DFT results

r2SCAN run on CaZnIn (No. 194) finished: E_form = -0.45 eV per atom
r2SCAN run on Ca₃Ga₂Si₃ (No. 63) finished: E_form = -0.47 eV per atom
SevenNet-0 (machine-learned potential) run on MoPt₃Se₈ (No. 12) (remark: doubtful: it includes the strain energy of another functional's geometry) finished: E_form = -0.38 eV per atom
r2SCAN run on NbFe₄Cu (No. 216) finished: E_form = 0.09 eV per atom
r²SCAN+rVV10 run on anti-K2NiF4-type Ca₄Bi₂O finished: E_form = -1.76 eV per atom
r2SCAN run on BiV₃O₉ (No. 20) finished: E_form = -2.27 eV per atom
HSE06 run on MoPtSi (No. 65) finished: E_form = -0.28 eV per atom
r2SCAN run on SrPtGa2 (R-3m) finished: E_form = -0.75 eV per atom
r2SCAN run on Ba2Cu2CoO2S2 (I4/mmm) finished: E_form = -1.54 eV per atom
r2SCAN run on InGa4PAs4 (R3m) finished: E_form = -0.42 eV per atom
PBEsol run on Sr₂AuP (No. 166) finished: E_form = -0.83 eV per atom
r²SCAN+U run on Ag₃CoBr₂Cl₆ (No. 2) finished: E_form = -0.57 eV per atom
rev-vdW-DF2 run on LaY2Tl3S3TeSe2 (Cm) finished: E_form = -1.49 eV per atom
r²SCAN+rVV10 run on CuNiSn₄ (No. 166) finished: E_form = -0.05 eV per atom
r2SCAN run on K5CuSb2 (R-3m) finished: E_form = -0.49 eV per atom
r2SCAN run on PuIr2Si2 (P4/nmm) finished: E_form = -1.01 eV per atom